Computed values

r2SCAN run on Sr4IrSn8 (No. 25) finished: energy above the hull (EAH) = 128 meV/atom, cohesive energy (E_coh) = 3.58 eV/atom, density of states at the Fermi level = 0.46 per eV per atom, bare Sommerfeld coefficient = 14.2 mJ/(mol K²), mass per unit volume = 6.35 g/cm^3, ΔHf (incl. SOC) = -0.477 eV/atom
r2SCAN run on Ti6MnGa3 (No. 11) finished: energy above the hull (EAH) = 71 meV/atom, cohesive energy (E_coh) = 4.34 eV/atom, density of states at the Fermi level = 0.50 per eV per atom, bare Sommerfeld coefficient = 11.8 mJ/(mol K²), mass per unit volume = 5.96 g/cm^3